{"formula": "Be2Al2O5", "sg": "Cm", "case": "temperature: 300", "xc": "r²SCAN", "lattice thermal conductivity along the most conductive direction at 300 K (BTE, r2SCAN) [W/(m K)]": 41.67, "isotopically pure average lattice thermal conductivity at 300 K (r2SCAN, BTE) [W/(m K)]": 30.10, "proportion of heat-carrying phonon scattering due to four-phonon interactions in an r2SCAN BTE calculation at 300 K [%]": 5.0, "mean free path above which phonons carry half of the heat at 300 K (Boltzmann transport, r²SCAN) [nm]": 62.2, "phononic thermal conductivity κph parallel to the crystallographic a axis at 300 K from the BTE at the r2SCAN level [W/(m K)]": 32.91, "r2SCAN lattice thermal conductivity κL in the b direction at 300 K from the phonon Boltzmann equation [W/(m K)]": 41.67}
{"formula": "SnGeSeS", "sg": "Pmc21", "case": "temperature: 300", "xc": "r2SCAN+rVV10", "lattice thermal conductivity along the most conductive direction at 300 K (BTE, r2SCAN) [W/(m K)]": 3.98, "isotopically pure average lattice thermal conductivity at 300 K (r2SCAN, BTE) [W/(m K)]": 2.23, "proportion of heat-carrying phonon scattering due to four-phonon interactions in an r2SCAN BTE calculation at 300 K [%]": 12.2, "mean free path above which phonons carry half of the heat at 300 K (Boltzmann transport, r²SCAN) [nm]": 12.8, "phononic thermal conductivity κph parallel to the crystallographic a axis at 300 K from the BTE at the r2SCAN level [W/(m K)]": 3.98, "r2SCAN lattice thermal conductivity κL in the b direction at 300 K from the phonon Boltzmann equation [W/(m K)]": 1.43}